[r2SCAN] orthorhombic Hf₃Ir₂Si₃ (Cmcm): distance to the convex hull = 46 meV/atom, E_coh = 6.96 eV per atom, DOS at the Fermi level = 0.51 per eV per atom, unenhanced Sommerfeld coefficient γ = 9.60 mJ/(mol K²), D_calc = 12.87 g/cm³, formation energy E_f calculated with spin–orbit coupling (SOC) = -1.038 eV per atom
[r2SCAN+rVV10] tetragonal FrAmSe₄ (P4/nbm): distance to the convex hull = 2 meV/atom, DOS at the Fermi level = 0.39 per eV per atom, unenhanced Sommerfeld coefficient γ = 5.46 mJ/(mol K²), D_calc = 7.08 g/cm³, formation energy E_f calculated with spin–orbit coupling (SOC) = -1.215 eV per atom
[r2SCAN+U] monoclinic Bi₂MgNiO₆ (P2₁/c): distance to the convex hull = 78 meV/atom, DOS at the Fermi level = 0.08 per eV per atom, unenhanced Sommerfeld coefficient γ = 1.8 mJ/(mol K²), D_calc = 8.41 g/cm³, formation energy E_f calculated with spin–orbit coupling (SOC) = -1.411 eV per atom
[r2SCAN] rhombohedral Y₂GaS (R-3m): distance to the convex hull = 67 meV/atom, E_coh = 4.98 eV per atom, DOS at the Fermi level = 0.33 per eV per atom, unenhanced Sommerfeld coefficient γ = 3.16 mJ/(mol K²), D_calc = 4.98 g/cm³
[r2SCAN] monoclinic SrMgIn₁₁ (C2/m): distance to the convex hull = 57 meV/atom, E_coh = 2.43 eV per atom, DOS at the Fermi level = 0.40 per eV per atom, unenhanced Sommerfeld coefficient γ = 12.2 mJ/(mol K²), D_calc = 6.45 g/cm³
[r2SCAN] tetragonal ordered Ba₀.₅Sr₀.₅GaAl (P4mm): distance to the convex hull = 13 meV/atom, E_coh = 3.23 eV per atom, DOS at the Fermi level = 0.16 per eV per atom, unenhanced Sommerfeld coefficient γ = 1.11 mJ/(mol K²), D_calc = 4.37 g/cm³
[r2SCAN] hexagonal Cu₂ZrGa (P6₃/mmc): distance to the convex hull = 21 meV/atom, E_coh = 4.45 eV per atom, DOS at the Fermi level = 0.42 per eV per atom, unenhanced Sommerfeld coefficient γ = 4.00 mJ/(mol K²), D_calc = 7.91 g/cm³
[r2SCAN+rVV10] trigonal Cs₃Li₂YBr₉ (P-3m1): distance to the convex hull = 52 meV/atom, E_coh = 3.41 eV per atom, DOS at the Fermi level = 0.48 per eV per atom, unenhanced Sommerfeld coefficient γ = 17.1 mJ/(mol K²), D_calc = 4.21 g/cm³
[r2SCAN] trigonal Ru₆Cu₃Sb₈ (P-3m1): distance to the convex hull = 31 meV/atom, E_coh = 4.28 eV per atom, DOS at the Fermi level = 0.47 per eV per atom, unenhanced Sommerfeld coefficient γ = 18.9 mJ/(mol K²), D_calc = 9.26 g/cm³, formation energy E_f calculated with spin–orbit coupling (SOC) = -0.166 eV per atom
[r2SCAN] cubic WRu₂Be (Fm-3m): distance to the convex hull = 0.0 meV/atom, E_coh = 6.33 eV per atom, DOS at the Fermi level = 0.10 per eV per atom, unenhanced Sommerfeld coefficient γ = 0.96 mJ/(mol K²), D_calc = 12.49 g/cm³, formation energy E_f calculated with spin–orbit coupling (SOC) = -0.237 eV per atom
[r2SCAN] tetragonal MgAu₃Zn₂ (P4/mmm): distance to the convex hull = 7 meV/atom, E_coh = 2.84 eV per atom, DOS at the Fermi level = 0.23 per eV per atom, unenhanced Sommerfeld coefficient γ = 3.24 mJ/(mol K²), D_calc = 12.73 g/cm³, formation energy E_f calculated with spin–orbit coupling (SOC) = -0.365 eV per atom
[r2SCAN] orthorhombic Hf₂ZrSe (Cmcm): distance to the convex hull = 80 meV/atom, E_coh = 5.93 eV per atom, DOS at the Fermi level = 0.48 per eV per atom, unenhanced Sommerfeld coefficient γ = 4.52 mJ/(mol K²), D_calc = 10.81 g/cm³, formation energy E_f calculated with spin–orbit coupling (SOC) = -0.696 eV per atom
[r2SCAN+rVV10] Cu2ZrTe3 (C2/m): distance to the convex hull = 0.0 meV/atom, E_coh = 4.22 eV per atom, DOS at the Fermi level = 0.02 per eV per atom, unenhanced Sommerfeld coefficient γ = 0.36 mJ/(mol K²), D_calc = 6.70 g/cm³, formation energy E_f calculated with spin–orbit coupling (SOC) = -0.588 eV per atom
[r2SCAN] tetragonal Sc₄HfCo₅ (P4/mmm): distance to the convex hull = 5 meV/atom, E_coh = 4.94 eV per atom, DOS at the Fermi level = 0.35 per eV per atom, unenhanced Sommerfeld coefficient γ = 8.3 mJ/(mol K²), D_calc = 6.97 g/cm³, formation energy E_f calculated with spin–orbit coupling (SOC) = -0.332 eV per atom
[r2SCAN] hexagonal Mn₄ZnSiC₂ (P-6m2): distance to the convex hull = 86 meV/atom, E_coh = 4.38 eV per atom, DOS at the Fermi level = 0.11 per eV per atom, unenhanced Sommerfeld coefficient γ = 2.16 mJ/(mol K²), D_calc = 6.41 g/cm³
[r2SCAN] orthorhombic La₂ZnAl (Pmm2): distance to the convex hull = 37 meV/atom, E_coh = 3.59 eV per atom, DOS at the Fermi level = 0.76 per eV per atom, unenhanced Sommerfeld coefficient γ = 7.16 mJ/(mol K²), D_calc = 5.88 g/cm³
[r2SCAN+U] monoclinic Ag₃NiBr₂F₆ (C2/m): distance to the convex hull = 113 meV/atom, DOS at the Fermi level = 0.19 per eV per atom, unenhanced Sommerfeld coefficient γ = 5.5 mJ/(mol K²), D_calc = 5.50 g/cm³
[r2SCAN] hexagonal CoNi₃ (P6₃/mmc): distance to the convex hull = 37 meV/atom, E_coh = 4.65 eV per atom, DOS at the Fermi level = 1.29 per eV per atom, unenhanced Sommerfeld coefficient γ = 12.12 mJ/(mol K²), D_calc = 9.21 g/cm³
[r2SCAN] orthorhombic SrCu₂Al₃ (Cmcm): distance to the convex hull = 0.0 meV/atom, E_coh = 3.74 eV per atom, DOS at the Fermi level = 0.19 per eV per atom, unenhanced Sommerfeld coefficient γ = 2.70 mJ/(mol K²), D_calc = 4.47 g/cm³
[r2SCAN+rVV10] hexagonal Ra₃GaN₃ (P6₃/m): distance to the convex hull = 0.0 meV/atom, E_coh = 3.79 eV per atom, DOS at the Fermi level = 0.02 per eV per atom, unenhanced Sommerfeld coefficient γ = 0.35 mJ/(mol K²), D_calc = 7.64 g/cm³, formation energy E_f calculated with spin–orbit coupling (SOC) = -0.593 eV per atom
[r2SCAN+rVV10] monoclinic Cs₆AgO₂ (C2/m): distance to the convex hull = 90 meV/atom, E_coh = 2.23 eV per atom, DOS at the Fermi level = 0.42 per eV per atom, unenhanced Sommerfeld coefficient γ = 9.00 mJ/(mol K²), D_calc = 3.79 g/cm³
[r2SCAN] tetragonal NiPdAl₂ (P4/mmm): distance to the convex hull = 27 meV/atom, E_coh = 4.76 eV per atom, DOS at the Fermi level = 0.34 per eV per atom, unenhanced Sommerfeld coefficient γ = 3.24 mJ/(mol K²), D_calc = 7.01 g/cm³
[r2SCAN] tetragonal Ba₂RhPd₄Sb₃ (P-4m2): distance to the convex hull = 119 meV/atom, E_coh = 4.03 eV per atom, DOS at the Fermi level = 0.73 per eV per atom, unenhanced Sommerfeld coefficient γ = 17.3 mJ/(mol K²), D_calc = 8.28 g/cm³, formation energy E_f calculated with spin–orbit coupling (SOC) = -0.671 eV per atom
[r2SCAN+rVV10] orthorhombic BiIn₂S₄ (Imma): distance to the convex hull = 120 meV/atom, E_coh = 3.42 eV per atom, DOS at the Fermi level = 0.25 per eV per atom, unenhanced Sommerfeld coefficient γ = 4.06 mJ/(mol K²), D_calc = 5.25 g/cm³, formation energy E_f calculated with spin–orbit coupling (SOC) = -0.497 eV per atom